Ca2PdC3 (space group P-3m1, no. 164) by r2SCAN -> magnetic moment 0.00 μB/formula unit
Sr2Ca3Bi4 (space group P2_1/c, no. 14) by r2SCAN+rVV10 -> total spin moment 0.00 μB/formula unit
TiNbN2 (space group I41/amd) by r2SCAN -> magnetic moment per formula unit 0.00 μB
C4N4S3 (space group Pbcn) by r2SCAN+rVV10 -> magnetic moment 0.00 μB/formula unit